{"compound": "Al₂In₂N₂PAs", "space_group": "P1", "method": "DFT (LDA)", "unit-cell volume (8 atoms) [Å³]": 136.5}
{"compound": "Li2NiTiO4", "space_group": "P2/m", "method": "r2SCAN+U", "unit-cell volume (Z = 1) [Å³]": 71.76}
{"compound": "SrLa₂Te₄ (strontium lanthanum telluride)", "space_group": "I4̄2d", "method": "r2SCAN+rVV10", "unit-cell volume [Å³]": 925.4, "number of formula units Z": 4}
{"compound": "COTe", "space_group": "R3m", "method": "rVV10", "unit-cell volume (hexagonal axes, 9 atoms) [Å³]": 236.0}
{"compound": "BaZnBO3", "space_group": "R-3m", "method": "HSE06+D3", "unit-cell volume (hexagonal axes, Z = 6) [Å³]": 562.0}
{"compound": "Na3TmBr6", "space_group": "C2", "method": "r2SCAN+rVV10", "unit-cell volume (20 atoms) [Å³]": 591.8}
{"compound": "Bi₂S₂Se", "space_group": "R3m", "method": "MACE-MPA-0+D3(BJ) (machine-learned potential)", "unit-cell volume (hexagonal axes) [Å³]": 394.0, "number of formula units Z": 3, "volume per atom [Å³]": 26.27}
{"compound": "Ti-Mg compound TiMg", "space_group": "P4/nmm", "method": "revTPSS", "unit-cell volume [Å³]": 76.74, "number of atoms in the cell": 4}
{"compound": "Mg-Pd-Zn compound MgPd₂Zn", "space_group": "P4/mmm", "method": "DFT (r2SCAN)", "unit-cell volume (4 atoms) [Å³]": 59.24}
{"compound": "hexagonal cadmium sulfide", "method": "rev-vdW-DF2", "unit-cell volume (4 atoms) [Å³]": 104.7}
{"compound": "Ta₆OsC₃ (tantalum osmium carbide)", "space_group": "P6₃/mmc", "method": "DFT (PBE)", "unit-cell volume (Z = 2) [Å³]": 279.4}
{"compound": "ScInN2", "space_group": "R-3m", "method": "SevenNet-0 (machine-learned potential)", "unit-cell volume (hexagonal axes) [Å³]": 145.8, "number of formula units Z": 3, "volume per atom [Å³]": 12.15}
{"compound": "Co-Mn-Ga compound Co₂MnGa", "space_group": "Pm3̄m", "method": "DFT (PBEsol)", "unit-cell volume (Z = 4) [Å³]": 179.5}
{"compound": "Cs2Li2CdHgSe4", "space_group": "C222", "method": "hybrid DFT (HSE06)", "unit-cell volume [Å³]": 581.1, "number of formula units Z": 2}
{"compound": "Ir4Cu5Al3", "space_group": "P3m1", "method": "MACE-MPA-0 (machine-learned potential)", "unit-cell volume (Z = 1) [Å³]": 161.8}
{"compound": "Rh-Sn compound RhSn₂", "space_group": "I4/mcm", "method": "HISS", "unit-cell volume [Å³]": 229.4, "number of formula units Z": 4}
{"compound": "La-Ni-Pd-Ga compound LaNiPdGa₂", "space_group": "P4/nmm", "method": "DFT (r2SCAN)", "unit-cell volume [Å³]": 185.5, "number of atoms in the cell": 10}
{"compound": "Rb₂Ga₂As₂O", "space_group": "C2/m", "method": "DFT (r2SCAN)", "unit-cell volume [Å³]": 343.4, "number of atoms in the cell": 14, "volume per atom [Å³]": 24.53}
{"compound": "K₂TiPoO₆", "space_group": "Fm3̄m", "method": "DFT (r2SCAN)", "unit-cell volume [Å³]": 515.5, "number of atoms in the cell": 40}
{"compound": "Ba₂MnS₃ (barium manganese sulfide)", "space_group": "Pnma", "method": "PET-OMat-S (machine-learned potential)", "remark": "not the ground state", "unit-cell volume (Z = 4) [Å³]": 668.5}
{"compound": "CaAlSi (calcium aluminum silicide)", "space_group": "I4₁md", "method": "SevenNet-0 (machine-learned potential)", "unit-cell volume [Å³]": 266.3, "number of formula units Z": 4}
{"compound": "CuRu2O6", "space_group": "C2", "method": "r2SCAN+U", "unit-cell volume (Z = 6) [Å³]": 544.3}
{"compound": "MgZnHf₂O₆ (magnesium zinc hafnium oxide)", "space_group": "R3", "method": "PET-OMAD-S (machine-learned potential)", "unit-cell volume (hexagonal axes) [Å³]": 341.2, "number of formula units Z": 3}
{"compound": "Pt-Cu-In compound Pt₃Cu₂In₃", "space_group": "Cmcm", "method": "DFT (r2SCAN)", "unit-cell volume [Å³]": 533.8, "number of atoms in the cell": 32}